- GaNbO4 (C2/m): DFT-r2SCAN m*_DOS (electrons) 5.1 mₑ, NC (300 K) 2.9e+20 per cm³, energy separation to the next conduction band 0.31 eV, hole effective mass mh* 3.3 mₑ, valence band DOS mass 9.7 mₑ, NV (300 K) 7.6e+20 per cm³
- Li4BiCuO6 (C2, No. 5): DFT-r2SCAN m*_DOS (electrons) 17 mₑ, NC (300 K) 1.8e+21 per cm³, splitting between the lowest CB and the next like-spin CB 0.02 eV, hole effective mass mh* 7.1 mₑ, valence band DOS mass 14 mₑ, NV (300 K) 1.3e+21 per cm³
- ZrNb3(PO4)6 (R3, No. 146): DFT-r2SCAN m*_DOS (electrons) 5.9 mₑ, NC (300 K) 3.6e+20 per cm³, splitting between the lowest CB and the next like-spin CB 0.02 eV, opposite-spin CB edge relative to the overall CB minimum 0.14 eV, hole effective mass mh* 11 mₑ, valence band DOS mass 7.8 mₑ
- Nd4Si2O7S3 (I4_1/amd, No. 141): DFT-r2SCAN m*_DOS (electrons) 3.4 mₑ, NC (300 K) 1.6e+20 per cm³, energy separation to the next conduction band 0.03 eV, hole effective mass mh* 15 mₑ, valence band DOS mass 9.2 mₑ, NV (300 K) 7e+20 per cm³